* RuZrWN3 (P-6, No. 174): DFT-PBEsol unit-cell volume (6 atoms) 66.83 Å³, volume per atom 11.14 Å³
* RhRu (Pmma, No. 51): DFT-PBEsol unit-cell volume (Z = 2) 53.59 Å³
* titanium monosilicide (P213, No. 198): DFT-PBEsol conventional cell volume (Z = 4) 119.5 Å³
* Cu2LaO4 (C2/m, No. 12): DFT (r2SCAN) unit cell volume 372.7 Å³, number of formula units Z 4, volume per atom 13.31 Å³
* Ni2CoFe3 (C2/m, No. 12): DFT-PBE conventional cell volume (24 atoms) 271.9 Å³
* Bi4ThNa (Cmcm, No. 63): r²SCAN+rVV10 unit cell volume 742.8 Å³, number of atoms in the cell 24
* Si5GeP8 (Pm, No. 6): DFT-PBEsol cell volume 289.8 Å³, number of formula units Z 1
* NbTa2N3 (P3, No. 143): DFT-PBEsol unit-cell volume 134.9 Å³, number of formula units Z 2
* brownmillerite-type Co2Ca2O5 (Ima2, No. 46): PET-OMat-S (machine-learned potential) (remark: not the ground state) cell volume V 441.9 Å³, number of atoms in the cell 36
* Pd6BC (P312, No. 149): PET-OMAD-S (machine-learned potential) unit cell volume 102.7 Å³, number of formula units Z 1
* Mg4Ag3In (P4/mmm): DFT (r2SCAN) cell volume 152.3 Å³, number of formula units Z 1
* Sn5Ge3Si4 (P3m1): MACE-MPA-0 (machine-learned potential) unit cell volume (Z = 1) 325.1 Å³, volume per atom 27.09 Å³
* Ga3In2Hf3 (P-6m2, No. 187): DFT-PBE volume of the unit cell (Z = 1) 166.8 Å³
* IrMn3 (P63/mmc, No. 194): r²SCAN+rVV10 unit-cell volume (Z = 2) 90.43 Å³
* GaIrRuMg (F-43m, No. 216): r²SCAN+SOC cell volume 224.8 Å³, number of formula units Z 4, volume per atom 14.05 Å³
* ReMoSe4 (P-6m2, No. 187): rev-vdW-DF2 unit-cell volume (6 atoms) 121.6 Å³, volume per atom 20.27 Å³
* H2PbCo2As2O10 (C2/m, No. 12): PET-OMat-S (machine-learned potential) unit-cell volume 385.9 Å³, number of formula units Z 2
* sodium metathioantimonite (Cc, No. 9): r²SCAN+rVV10 cell volume V 392.3 Å³, number of atoms in the cell 16, volume per atom 24.52 Å³
* NbRhSr2O6 (P21/c, No. 14): DFT (r2SCAN) unit cell volume 250.0 Å³, number of formula units Z 2
* MgSn3 (Pm-3m): hybrid DFT (HSE06) unit-cell volume (4 atoms) 101.5 Å³
* Cu2CaCs2S4 (C2/m, No. 12): DFT (LDA) cell volume V 416.5 Å³, number of atoms in the cell 18, volume per atom 23.14 Å³
* Ni5Fe4 (I4/mmm, No. 139): MACE-MPA-0 (machine-learned potential) cell volume V (18 atoms) 205.8 Å³
* NaIn4GeSb3 (P-43m): r²SCAN+rVV10 unit cell volume 277.6 Å³, number of atoms in the cell 9
* RuGe (Pm-3m, No. 221): DFT (LDA) volume of the conventional unit cell 26.44 Å³, number of atoms in the cell 2, volume per atom 13.22 Å³